DFT results

With r2SCAN, we obtain for Mn2TaSi (space group Fm-3m, No. 225) a volume of the conventional unit cell (16 atoms) of 198.1 Å³.
Calculations on IrGe (space group C2/m, No. 12) with HSE06 yield a cell volume V of 253.5 Å³ and a number of atoms in the cell of 16.
With r2SCAN, we obtain for NiAgCu6 (space group Pmm2, No. 25) a unit cell volume of 96.74 Å³, a number of formula units Z of 1 and a volume per atom of 12.09 Å³.
With WC, we obtain for CaCdO2 (space group P4/mmm, No. 123) a unit-cell volume of 57.31 Å³ and a number of formula units Z of 1.
With LDA, we obtain for cubic perovskite CaFeO3 a volume of the conventional unit cell (Z = 1) of 49.44 Å³.
With TM, we obtain for Os2S5 (space group C2/m, No. 12) a unit cell volume (14 atoms) of 275.0 Å³.
With r2SCAN, we obtain for Mg5Sb4O15 (space group P1, No. 1) a cell volume V (24 atoms) of 261.1 Å³ and a volume per atom of 10.88 Å³.
Calculations on BeFe2Si (space group Fm-3m, No. 225) with PBEsol yield a volume of the conventional unit cell of 152.5 Å³ and a number of formula units Z of 4.
With PBEsol, we obtain for AgGaSiO4 (space group R3c, No. 161) a volume of the unit cell (hexagonal axes) of 2330 Å³ and a number of atoms in the cell of 126.
Calculations on Pd (space group Im-3m, No. 229) with GFN1-xTB (tight binding) yield a cell volume (2 atoms) of 31.57 Å³.
Calculations on Hf2TiS6 (space group P-3m1) with HSE06+D3 yield a cell volume V of 194.9 Å³ and a number of atoms in the cell of 9.
Calculations on Bi5GaSe4Te5 (space group P3m1, No. 156) with GFN1-xTB (tight binding) yield a volume of the unit cell of 414.5 Å³ and a number of formula units Z of 1.